Calculated properties

orthorhombic potassium cyanide (Pmmn, orthorhombic) by DFT (r2SCAN) -> volume of the conventional unit cell 135.4 Å³, number of atoms in the cell 6, volume per atom 22.56 Å³
tetragonal In2YAl2N5 (I-4m2, tetragonal) by DFT-PBEsol -> unit-cell volume (20 atoms) 274.4 Å³
orthorhombic Ta3GaN (Cmcm, orthorhombic) by hybrid DFT (HSE06) -> unit cell volume 284.5 Å³, number of formula units Z 4, volume per atom 14.23 Å³
monoclinic SbNO (Cc, monoclinic) by hybrid DFT (HSE06) -> cell volume V (12 atoms) 250.0 Å³
monoclinic NiZn2O3 (Cm, monoclinic) by rigid-ion Morse (force field) (remark: not the ground state) -> cell volume 140.8 Å³, number of atoms in the cell 12
tetragonal Rb2NaLiTe2 (P-4m2, tetragonal) by r2SCAN+rVV10 -> unit-cell volume 206.5 Å³, number of atoms in the cell 6, volume per atom 34.42 Å³
cubic Sr2InTaO6 (Fm-3m, cubic) by DFT-PBEsol -> volume of the unit cell 542.5 Å³, number of atoms in the cell 40
ZrIr5 (P2/m) by DFT (r2SCAN) -> unit-cell volume 90.69 Å³, number of atoms in the cell 6
monoclinic Be2ScF7 (C2/m, monoclinic) by DFT (r2SCAN) -> unit cell volume 672.8 Å³, number of formula units Z 4
Tl2CuBr3Cl (Immm) by r2SCAN+rVV10 -> volume of the conventional unit cell 394.4 Å³, number of atoms in the cell 14
Cs3Bi2Br9 (P-3m1) by DFT (r2SCAN) -> unit cell volume (14 atoms) 556.4 Å³
NaCl-type scandium monoselenide by DFT (r2SCAN) -> unit cell volume 162.9 Å³, number of atoms in the cell 8